DFT results

Compound; Space group; Functional; States at the Fermi level [per eV per atom]
trigonal Sr3ScTa2O9; P-3m1; r²SCAN; 0.20
tetragonal Fe2CoRh9; P4/mmm; r²SCAN; 0.82
orthorhombic Eu3Au; Pnma; r²SCAN; 1.05
tetragonal RbAu4Ga4; I4/m; r²SCAN; 0.17
orthorhombic HfMoAl; Amm2; r²SCAN; 0.77
Ba2Ga4Al; P21/m; r²SCAN; 0.38
orthorhombic Y3Ag4Zn4; Immm; r²SCAN; 0.61
MgIr4; I4/m; r²SCAN; 0.56
tetragonal La2MgCSb; P4/mmm; r²SCAN; 0.38
orthorhombic SrLa2Se3; Immm; r2SCAN+rVV10; 0.44
tetragonal Sr2YPt4Ge3; P-4m2; r²SCAN; 0.40
tetragonal La4Al; I4/m; r²SCAN; 1.09